Q: What does r2SCAN give for ordered YAgTe1.5Se0.5 (Cm, monoclinic) (remark: signs depend on the cell's orientation)?
A: The second-order nonlinear coefficient d11 is -40.6 pm/V, the second-order nonlinear coefficient d33 is 35.5 pm/V, the second-order nonlinear coefficient d12 is -14.0 pm/V, the second-order nonlinear coefficient d13 is 12.0 pm/V, the second-order nonlinear coefficient d31 is 9.02 pm/V and the second-order nonlinear coefficient d32 is 6.70 pm/V.